First-principles data

[DFT-r2SCAN] trigonal O₆OsRbTe (space group P312, no. 149): electric field gradient (EFG) V_zz at oxygen nuclei = 9.26 ×10²¹ V/m², quadrupole asymmetry parameter for oxygen = 0.79, O quadrupolar coupling constant C_Q (absolute value) = 5.73 MHz, highest NQR transition frequency for O = 1.57 MHz
[DFT (LDA)] cubic cadmium sulfide (space group F-43m, no. 216), applied [001]–[110] shear of +6.75%: E_strain = 9.380 meV per atom, shear stress = 1.832 GPa
[DFT-r2SCAN] cubic CuHfInPt (space group F-43m, no. 216): N(E) within ~0.4 eV of E_F = 0.336 states/eV per atom
[DFT-HSE06] orthorhombic calcium magnesium silicide (space group Pnma, no. 62), Tb substituting for Ca (remark: 4f levels left out): (0/+1) charge transition level above the VBM = 0.28 eV, (0/+1) charge transition level below the CBM = 0.01 eV
[r²SCAN+rVV10] monolayer HfS2 on HfTe2: unrelaxed work of adhesion = 0.232 J/m2, monolayer–substrate separation = 3.49 Å, WF of the contact = 4.88 eV, vacuum level shift on adding the 2D layer = 0.271 eV
[r²SCAN+rVV10 with HSE06 band edges] alpha-germanium telluride, Sn substituting for Te: (-1/0) charge transition level above the VBM = 0.00 eV, (-1/0) charge transition level below the CBM = 0.72 eV, (-2/-1) charge transition level above the VBM = 0.00 eV, (-2/-1) charge transition level below the CBM = 0.72 eV
[DFT-r2SCAN] hexagonal Ge₃Y₅ (space group P6₃/mcm, no. 193): Drude plasma frequency = 1.64 eV, Fermi velocity v_F (rms) = 2.24 ×10⁵ m/s, λ × ρ_0 = 44.0 ×10⁻¹⁶ Ω m², min. plasma freq. = 1.56 eV, largest principal plasma frequency = 1.77 eV, resistivity–mean free path product along the best axis = 32.8 ×10⁻¹⁶ Ω m²
[DFT-r2SCAN] trigonal Fr₃LaNb₂O₈ (space group P-3m1, no. 164): closest Nb–O contact distance = 1.79 Å, closest La–O contact distance = 2.43 Å, closest Fr–O contact distance = 2.91 Å
[DFT-r2SCAN] LaBiCu2O2Te2 (space group P4mm): average electron effective mass = 0.12 m_e
[r²SCAN+rVV10] Cs2Sn2ICl5 (space group Amm2): electron occupation of the 5p subshell per cesium atom = 6.0, centre of gravity of the occupied Cs 5p states with respect to the top of the valence band = -8.93 eV, electron occupation of the 5s subshell per tin atom = 1.9, centre of gravity of the occupied Sn 5s states with respect to the top of the valence band = -5.93 eV, electron occupation of the 5p subshell per tin atom = 1.5, electron occupation of the 5p subshell per iodine atom = 5.4
[DFT-HSE06] α-yttrium fluorosulfide (space group P4/nmm, no. 129), Br substituting for S: (0/+1) charge transition level above the VBM = 2.26 eV, (0/+1) charge transition level below the CBM = 0.02 eV
[DFT-HSE06] monoclinic C₅Ta₆ (space group C2/m, no. 12) (remark: doubtful: it includes the strain energy of another functional's geometry): E_form = -0.79 eV per atom